Compound	Symmetry	Method	Density of states at the Fermi energy [per eV per atom]
Ca2Pt4AuGa3	No. 115	DFT-r2SCAN	0.36
Sr2CaBiO6	No. 12	DFT-r2SCAN	0.56
Ba6AuI3Br2	C2/m	r²SCAN+rVV10	0.57
Rh4Zn3Ga	No. 123	DFT-r2SCAN	0.36
Y2Ni4CuGa3	No. 115	DFT-r2SCAN	0.59
La5Y3Se8	No. 166	r²SCAN+rVV10	0.53
V3WCr2	No. 123	DFT-r2SCAN	0.82
Mn2Pd5Au5	No. 12	DFT-r2SCAN	0.29
ScCoGa2	No. 63	DFT-r2SCAN	0.72
Y8GaGe3Se4	No. 166	r²SCAN+rVV10	0.45
Ga2Al3O8	No. 12	DFT-r2SCAN	0.25
Cu2AgAu3	No. 123	DFT-r2SCAN	0.27
Nb2Ni3Pt3	No. 155	DFT-r2SCAN	0.62
YMgSn	No. 139	DFT-r2SCAN	0.33
Eu2AgGa7	No. 115	DFT-r2SCAN	0.33
Ti6GaSn2	No. 189	DFT-r2SCAN	0.70
TiZn16	Cmcm	DFT-r2SCAN	0.24
CaAgIn	No. 62	DFT-r2SCAN	0.37
PdTeSe2	No. 13	DFT-r2SCAN	0.51
CuAg6Au12	No. 148	DFT-r2SCAN	0.28
YPt2Cu	No. 123	DFT-r2SCAN	0.16
MgFeP	No. 62	DFT-r2SCAN	0.35
Mg3Pd3Ga8	Immm	DFT-r2SCAN	0.29
Sc4InBiO	Cmcm	DFT-r2SCAN	0.48
VMnSi4	C2/m	DFT-r2SCAN	0.31
CaLa2Zn8	No. 71	DFT-r2SCAN	0.59
Ca2Co2Ir3B4	No. 69	DFT-r2SCAN	0.44
YNiZnGa2	No. 119	DFT-r2SCAN	0.57
Nb3VMo8	No. 71	DFT-r2SCAN	0.47
V3Cr3As2	R32	DFT-r2SCAN	0.58
Cs6PtCl2	No. 58	r²SCAN+rVV10	0.14
Ba2Rh3Sn	No. 166	DFT-r2SCAN	0.50